First-principles data

Task: estimate the DFT-PBEsol result for Ba2TiZrO6 in P4/mmm.
Answer: volume of the conventional unit cell 136.6 Å³, number of formula units Z 1 and volume per atom 13.66 Å³

Task: estimate the hybrid DFT (HSE06) result for ZrPtPdAu in Pmmm (remark: doubtful: it relaxed to a cell whose proportions differ from the given one's by over 8%).
Answer: volume of the conventional unit cell (4 atoms) 67.39 Å³

Task: estimate the r2SCAN0 result for calcium orthogermanate in Cmc2_1.
Answer: volume of the conventional unit cell (28 atoms) 320.6 Å³

Q: What does rev-vdW-DF2 give for RhTeBr in C2/m?
A: The volume of the conventional unit cell is 297.3 Å³ and the number of formula units Z is 4.

Q: What does DFT-PBE give for NbVO5 in Cm?
A: The volume of the conventional unit cell is 188.3 Å³ and the number of formula units Z is 2.

Q: What does r2SCAN+U give for Bi2MgMnO6 in R3?
A: The volume of the conventional unit cell (hexagonal axes, 30 atoms) is 358.8 Å³ and the volume per atom is 11.96 Å³.

Task: estimate the optPBE-vdW result for BaPdSeS in P21/m.
Answer: volume of the conventional unit cell 220.2 Å³ and number of atoms in the cell 8

Task: estimate the r2SCAN+rVV10 result for Cu2GeTeS2 in Cc.
Answer: volume of the conventional unit cell (24 atoms) 493.9 Å³

Q: What does DFT (r2SCAN) give for Pb2HgZnS4 in P3m1?
A: The volume of the conventional unit cell is 224.0 Å³ and the number of formula units Z is 1.

Q: What does MACE-MPA-0+D3(BJ) (machine-learned potential) give for BaSr2Hf3O9 in P4/mmm?
A: The volume of the conventional unit cell (Z = 1) is 212.9 Å³.

Q: What does PET-MAD-S 1.6 (machine-learned potential) give for LaOs2GaCuC in P4mm?
A: The volume of the conventional unit cell is 94.37 Å³ and the number of formula units Z is 1.

Q: What does DFT (r2SCAN) give for MgPd6Au in P4/mmm?
A: The volume of the conventional unit cell is 123.1 Å³ and the number of formula units Z is 1.

Task: estimate the DFT (r2SCAN) result for ZrTaNb4Mn9Sn5 in I-4.
Answer: volume of the conventional unit cell 681.2 Å³ and number of atoms in the cell 40

Task: estimate the MACE-MPA-0 (machine-learned potential) result for InZrCu4 in F-43m.
Answer: volume of the conventional unit cell (Z = 4) 354.1 Å³ and volume per atom 14.75 Å³

Q: What does DFT (r2SCAN) give for V3GaC2 in P6_3/mmc?
A: The volume of the conventional unit cell is 129.8 Å³ and the number of formula units Z is 2.

Q: What does DFT (r2SCAN) give for MgCr3S4 in C2/c?
A: The volume of the conventional unit cell (Z = 4) is 541.4 Å³.